First-principles data

- orthorhombic Ba₄AlSn₃ intermetallic (Pmm2): DFT-r2SCAN net spin moment with SOC 0.51 μB per formula unit
- Ca12Pd6Sn (Im-3): DFT-r2SCAN net spin moment with SOC 0.90 μB per formula unit
- Co2Te (Cmcm): r²SCAN+rVV10 net spin moment with SOC 3.11 μB per formula unit
- monoclinic barium platinum arsenide (Ba₆Pt₂As) (C2/m): r²SCAN+rVV10 net spin moment with SOC 0.41 μB per formula unit
- La6BiO12 (R-3): DFT-r2SCAN net spin moment with SOC 0.98 μB per formula unit
- triclinic barium platinum oxide (Ba₂Pt₇O₁₈) (P1̄): DFT-r2SCAN net spin moment with SOC 0.11 μB per formula unit
- monoclinic lanthanum iridium selenide (La₆IrSe₅) (C2/m): r²SCAN+rVV10 net spin moment with SOC 0.72 μB per formula unit
- monoclinic barium gold sulfide (Ba₈Au₂S) (C2/m): DFT-r2SCAN net spin moment with SOC 1.92 μB per formula unit
- triclinic Sc₃TaMn₈ intermetallic (P1): DFT-r2SCAN net spin moment with SOC 0.18 μB per formula unit
- rhombohedral BaSrAuAl intermetallic (R3m): r²SCAN+rVV10 net spin moment with SOC 0.55 μB per formula unit
- orthorhombic plutonium selenide (Pu₂Se₃) (Pnma): r²SCAN+rVV10 net spin moment with SOC 9.70 μB per formula unit
- Pd4Pt5Cu (P4/mmm): DFT-r2SCAN net spin moment with SOC 0.00 μB per formula unit
- triclinic barium zinc plutonium oxide (Ba₄ZnPu₃O₁₂) (P1̄): r²SCAN+U net spin moment with SOC 3.83 μB per formula unit
- monoclinic Sn₂Ti₃Mn₃Li₄O₁₆ (Cm): r²SCAN+U net spin moment with SOC 5.00 μB per formula unit
- TaNb5Te12 (C2/m): r²SCAN+rVV10 net spin moment with SOC 0.17 μB per formula unit
- orthorhombic Hf₃Zr₃Co₄ intermetallic (Amm2): DFT-r2SCAN net spin moment with SOC 0.32 μB per formula unit